DFT results

- epsilon-niobium(III) nitride: r²SCAN conventional cell volume (8 atoms) 86.96 Å³
- Cu₂CaSiO₄ [I4̄2m]: PBEsol+U+D4 (remark: doubtful: it relaxed to a cell whose proportions differ from the given one's by over 8%) conventional cell volume 186.8 Å³, number of atoms in the cell 16, volume per atom 11.68 Å³
- SrTiO3 [P4mm]: r2SCAN+rVV10+SOC conventional cell volume (5 atoms) 59.21 Å³, volume per atom 11.84 Å³
- AgLaO₃ [Pm3̄m]: MS-PBEl conventional cell volume 67.99 Å³, number of formula units Z 1, volume per atom 13.60 Å³
- pyrite-type platinic oxide: GGA-PBEsol conventional cell volume (12 atoms) 118.5 Å³, volume per atom 9.879 Å³
- Fe₂OS [R3m]: PET-OMat-S (machine-learned potential) (remark: doubtful: it relaxed to a cell whose proportions differ from the given one's by over 8%) conventional cell volume (hexagonal axes, 12 atoms) 166.4 Å³, volume per atom 13.86 Å³
- Ga₂V₂Nb [C2/m]: PET-OMat-S (machine-learned potential) conventional cell volume 152.0 Å³, number of formula units Z 2
- zincblende manganese monosulfide: PBE+U conventional cell volume (8 atoms) 184.6 Å³
- NbS₂H [R3m]: rev-vdW-DF2 conventional cell volume (hexagonal axes, 12 atoms) 180.1 Å³
- PdFe₃As₄ [P2₁/m]: r²SCAN conventional cell volume 237.9 Å³, number of formula units Z 2, volume per atom 14.87 Å³
- Ti₂Na₂As₂O [I4/mmm]: optB86b-vdW conventional cell volume 248.6 Å³, number of formula units Z 2
- PO₂ [Fm3̄m]: PET-MAD-S 1.6 (machine-learned potential) conventional cell volume (Z = 4) 104.4 Å³
- Y₆Te₃SeS₂ [C2/m]: r2SCAN+rVV10 conventional cell volume (24 atoms) 606.5 Å³, volume per atom 25.27 Å³
- Rb2PtSe5 [P21/m]: r2SCAN+rVV10 conventional cell volume (Z = 2) 448.5 Å³
- B2 ZnSc [Pm3̄m]: r²SCAN conventional cell volume (2 atoms) 36.94 Å³
- ZnYNS [R3̄m]: r2SCAN+D3(BJ) conventional cell volume (hexagonal axes) 417.7 Å³, number of atoms in the cell 24, volume per atom 17.41 Å³
- K₃Rb₃OTe₂ [Fmm2]: SevenNet-0 (machine-learned potential) conventional cell volume 1313 Å³, number of atoms in the cell 36, volume per atom 36.46 Å³
- Nb₂CN [C2/m]: PET-OMat-S (machine-learned potential) conventional cell volume (Z = 4) 180.6 Å³
- ZnFe₂Ba₃O₉ [P3̄m1]: GGA-PBEsol conventional cell volume 182.8 Å³, number of atoms in the cell 15
- CsNa2CdF5 [Immm]: r²SCAN conventional cell volume 300.3 Å³, number of formula units Z 2
- PdPb3 [Pmmn]: r²SCAN conventional cell volume 215.3 Å³, number of formula units Z 2
- Au₃CuNi₂Pt₆Co₄ [P1]: GGA-PBEsol conventional cell volume 218.2 Å³, number of atoms in the cell 16, volume per atom 13.64 Å³
- TaSiC₂ [P3m1]: GGA-PBEsol conventional cell volume (Z = 3) 145.5 Å³
- CdPbZr2S6 [Pmm2]: r²SCAN conventional cell volume 267.2 Å³, number of formula units Z 1